Within DFT (r2SCAN), α-Ta2C [P-3m1] is found to have a unit cell volume of 41.40 Å³, a number of formula units Z of 1 and a volume per atom of 13.80 Å³.
Within DFT-PBEsol, PbPr2Sc2O7 [I4/mmm] is found to have a volume of the conventional unit cell (24 atoms) of 329.8 Å³.
Within DFT (r2SCAN), TaAuAl [I4mm] is found to have a cell volume V (6 atoms) of 98.70 Å³ and a volume per atom of 16.45 Å³.
Within DFT-PBEsol, Zr2MnIr2CuAl2 [Fmm2] is found to have a unit cell volume of 954.2 Å³ and a number of formula units Z of 8.
Within RPBE, monoclinic KYbW₂O₈ is found to have a unit cell volume (Z = 4) of 683.5 Å³.
ThMnSi₃ [I4mm] was studied in DFT-PBE, where its cell volume equals 170.8 Å³ and its number of formula units Z equals 2.
Within rev-vdW-DF2, SnTiGe₂Te₂ [P4mm] is found to have a unit cell volume of 136.7 Å³, a number of atoms in the cell of 6 and a volume per atom of 22.78 Å³.
NiAs-type MnO [P63/mmc] was studied in PET-OMat-S (machine-learned potential), where its conventional cell volume equals 46.56 Å³ and its number of formula units Z equals 2.
antiperovskite Fe₄N was studied in DFT (r2SCAN), where its unit cell volume equals 54.50 Å³, its number of formula units Z equals 1 and its volume per atom equals 10.90 Å³.
SnW₃S₃Se₅ [P3m1] was studied in rev-vdW-DF2, where its volume of the conventional unit cell (12 atoms) equals 248.1 Å³.
GaGe3HTe4 [P3m1] was studied in r2SCAN+D4, where its unit cell volume (Z = 1) equals 243.2 Å³.
Ag2ZnGeS4 [I-42m] was studied in DFT (LDA), where its conventional cell volume (16 atoms) equals 324.0 Å³.
Within HSEsol, Na4Li7Cu3SnTe9 [C2221] is found to have a conventional cell volume (Z = 4) of 2365 Å³.
Within DFT (r2SCAN), high-temperature clinoenstatite (MgSiO₃) is found to have a cell volume of 430.4 Å³ and a number of atoms in the cell of 40.
Within hybrid DFT (HSE06), La₈AgAuAl₂ [I4/mmm] is found to have a conventional cell volume (24 atoms) of 739.2 Å³.
Within DFT-PBEsol, post-perovskite CaPtO₃ is found to have a unit cell volume (20 atoms) of 225.7 Å³ and a volume per atom of 11.28 Å³.
HfV5C3N3 [P3m1] was studied in MACE-MPA-0 (machine-learned potential), where its unit cell volume equals 112.4 Å³ and its number of atoms in the cell equals 12.
Within DFT-PBEsol, HgSe [Cmc21] is found to have a unit cell volume (8 atoms) of 230.9 Å³.
Within DFT (r2SCAN), ScGaCO [R3̄m] is found to have a unit cell volume (hexagonal axes) of 288.4 Å³ and a number of formula units Z of 6.
Within DFT (r2SCAN), URePN [P4/nmm] is found to have a unit cell volume (8 atoms) of 123.7 Å³.
C₄F₆ [R3̄m] was studied in PET-MAD-S 1.6+D3(BJ) (machine-learned potential), where its volume of the unit cell (hexagonal axes, 30 atoms) equals 395.4 Å³.
Within DFT-PBEsol, MnFe₂ [C2/m] is found to have a unit cell volume of 62.11 Å³ and a number of formula units Z of 2.
TlLuOS [P63mc] was studied in r2SCAN+rVV10, where its conventional cell volume equals 325.9 Å³ and its number of atoms in the cell equals 16.
Cs2PtP2 [Cmcm] was studied in SCAN+rVV10, where its unit cell volume equals 626.1 Å³ and its number of atoms in the cell equals 20.